Computed values

MgMo2O4 in Fd-3m by r2SCAN+U -> mean phonon frequency (Mg) 335 cm-1, mean phonon frequency (Mo) 219 cm-1, mean phonon frequency (O) 455 cm-1
Nb2TeS3 in Pm by r2SCAN+rVV10 -> mean phonon frequency 218 cm-1, Debye temperature of the mean phonon frequency 418 K, widest phonon gap 28 cm-1, zero point energy 40.6 meV/atom, isochoric specific heat at 298 K 0.329 J/(g K)
CaMn2P2 in P-3m1 by DFT (r2SCAN) -> mean phonon frequency (Ca) 178 cm-1, mean phonon frequency (Mn) 176 cm-1, mean phonon frequency (P) 263 cm-1
melilite-type strontium zinc silicate by DFT (r2SCAN) -> mean phonon frequency (Sr) 133 cm-1, mean phonon frequency (Zn) 196 cm-1, mean phonon frequency (Si) 590 cm-1, mean phonon frequency (O) 478 cm-1